crystal, space group, theory, result
Cr₂Mn₁₅Zr₂, Cm, DFT (r2SCAN), unit cell volume 583.7 Å³; number of formula units Z 2
As₁₂HoMn₄, Im-3, DFT (PBE), unit cell volume 606.6 Å³; number of formula units Z 2; volume per atom 17.84 Å³
AlNb₂W₁₂, I4/m, DFT (PBEsol), unit cell volume (30 atoms) 474.1 Å³
MnPt₁₅, Pm-3m, DFT (PBEsol), unit cell volume 241.5 Å³; number of atoms in the cell 16
VC (vanadium(IV) carbide), Cmcm, DFT (PBEsol), unit cell volume (8 atoms) 65.34 Å³
BiLiPtRh, F-43m, MACE-MPA-0 (machine-learned potential), unit cell volume (16 atoms) 271.6 Å³; volume per atom 16.98 Å³
Al₃As₂P, I-4m2, PET-OMat-S (machine-learned potential), unit cell volume 271.3 Å³; number of formula units Z 2
ordered W₀.₂Mo₀.₈C, P-6m2, DFT (r2SCAN), unit cell volume (10 atoms) 103.6 Å³